According to r2SCAN, Ca2Pt4InGe3 (P-4m2) has an interband ε2 at 0.5 eV of 82, an interband ε2 at 0.75 eV of 56, an interband ε2 at 1 eV of 36, an interband ε2 at 1.25 eV of 22, an interband ε2 at 1.5 eV of 18 and an interband ε2 at 2 eV of 14. According to r2SCAN, Mn3Cu4Ge2 (P-62m) has an interband ε2 at 0.5 eV of 62, an interband ε2 at 0.75 eV of 65, an interband ε2 at 1 eV of 48, an interband ε2 at 1.25 eV of 36, an interband ε2 at 1.5 eV of 28 and an interband ε2 at 2 eV of 17. At the r2SCAN level, MgCoRhSi (F-43m) shows an interband ε2 at 0.5 eV of 26, an interband ε2 at 0.75 eV of 18, an interband ε2 at 1 eV of 19, an interband ε2 at 1.25 eV of 19, an interband ε2 at 1.5 eV of 26 and an interband ε2 at 2 eV of 17. According to r2SCAN, Ca2Co2RhIr2B4 (Fmmm) has an interband ε2 at 0.5 eV of 24, an interband ε2 at 0.75 eV of 24, an interband ε2 at 1 eV of 26, an interband ε2 at 1.25 eV of 27, an interband ε2 at 1.5 eV of 22 and an interband ε2 at 2 eV of 13. According to r2SCAN, NbO2 (P-1) has an interband ε2 at 0.5 eV of 3.6, an interband ε2 at 0.75 eV of 4.5, an interband ε2 at 1 eV of 5.5, an interband ε2 at 1.25 eV of 5.1, an interband ε2 at 1.5 eV of 4.9 and an interband ε2 at 2 eV of 6.6. According to r2SCAN, LaIr4Zn (P-6m2) has an interband ε2 at 3 eV of 19 and an interband ε2 at 5 eV of 7.7. At the r2SCAN level, CaThH4 (P4/mmm) shows an interband ε2 at 0.5 eV of 14, an interband ε2 at 0.75 eV of 22, an interband ε2 at 1 eV of 17, an interband ε2 at 1.25 eV of 5.2, an interband ε2 at 1.5 eV of 3.7 and an interband ε2 at 2 eV of 5.0. At the r2SCAN level, TiZn7 (R-3m) shows an interband ε2 at 3 eV of 31 and an interband ε2 at 5 eV of 4.4. According to r2SCAN, Ba2ScTeO6 (Fm-3m) has an interband ε2 at 3 eV of 0.24 and an interband ε2 at 5 eV of 0.95. At the r2SCAN level, Sc6NiP2 (P-62m) shows an interband ε2 at 0.5 eV of 31, an interband ε2 at 0.75 eV of 28, an interband ε2 at 1 eV of 27, an interband ε2 at 1.25 eV of 21, an interband ε2 at 1.5 eV of 23 and an interband ε2 at 2 eV of 11. At the r2SCAN level, Ca3AgZn2 (P4/mmm) shows an interband ε2 at 0.5 eV of 38, an interband ε2 at 0.75 eV of 22, an interband ε2 at 1 eV of 9.3, an interband ε2 at 1.25 eV of 6.1, an interband ε2 at 1.5 eV of 4.1 and an interband ε2 at 2 eV of 4.5. According to r2SCAN, LaMgIr (Pnma) has an interband ε2 at 0.5 eV of 69, an interband ε2 at 0.75 eV of 41, an interband ε2 at 1 eV of 34, an interband ε2 at 1.25 eV of 30, an interband ε2 at 1.5 eV of 22 and an interband ε2 at 2 eV of 20. According to r2SCAN, MgCoGa4 (Pmma) has an interband ε2 at 3 eV of 29 and an interband ε2 at 5 eV of 8.0. At the r2SCAN level, CaTiIr2Ge (I-4m2) shows an interband ε2 at 0.5 eV of 35, an interband ε2 at 0.75 eV of 23, an interband ε2 at 1 eV of 24, an interband ε2 at 1.25 eV of 22, an interband ε2 at 1.5 eV of 16 and an interband ε2 at 2 eV of 13. According to r2SCAN, Sr2Cu6As3 (P-62m) has an interband ε2 at 3 eV of 9.8 and an interband ε2 at 5 eV of 6.0. At the r2SCAN level, TiPt2Zn2Ga (Pmc2_1) shows an interband ε2 at 3 eV of 18 and an interband ε2 at 5 eV of 11.